DFT results

Q: What does PET-OMat-S (machine-learned potential) give for Al5P4Sb (I-4)?
A: The unit cell volume (20 atoms) is 448.3 Å³.

Q: What does HSE06+D3 give for Br$_{2}$ISc (C2/m, no. 12)?
A: The volume of the unit cell is 556.0 Å³, the number of formula units Z is 4 and the volume per atom is 34.75 Å³.

Task: estimate the r2SCAN meta-GGA result for pyrite-type NiSe$_{2}$ (Pa-3, no. 205).
Answer: volume of the conventional unit cell (Z = 4) 219.7 Å³ and volume per atom 18.31 Å³

Q: What does DFT (PBE) give for BaCsNbSe$_{4}$ (P2$_{1}$, no. 4)?
A: The cell volume is 537.0 Å³ and the number of formula units Z is 2.

Task: estimate the DFT (PBE) result for HfWN2 (P-6m2).
Answer: conventional cell volume (Z = 1) 43.97 Å³

Q: What does r2SCAN+D3(BJ) give for In4SSeTe4 (Pm)?
A: The volume of the unit cell is 292.8 Å³ and the number of atoms in the cell is 10.

Task: estimate the optB88-vdW result for Hg$_{7}$S$_{4}$Se$_{3}$ (R3m, no. 160).
Answer: volume of the conventional unit cell (hexagonal axes) 1197 Å³, number of formula units Z 3 and volume per atom 28.51 Å³

Task: estimate the GFN1-xTB (tight binding) result for In2GaAlP4 (Pmm2).
Answer: unit cell volume 190.7 Å³ and number of formula units Z 1